Computed values

* NdZn3 (No. 62): DFT (r2SCAN) energy above hull 9 meV/atom, states at Fermi level 0.56 per eV per atom, unenhanced Sommerfeld coefficient 5.28 mJ/(mol K²), density 7.34 g/cm³
* Sr5LaTe6 (No. 12): r²SCAN+rVV10 energy above hull 28 meV/atom, cohesive energy 4.39 eV/atom, states at Fermi level 0.25 per eV per atom, unenhanced Sommerfeld coefficient 7.2 mJ/(mol K²), density 5.14 g/cm³, formation energy with spin-orbit coupling -1.971 eV/atom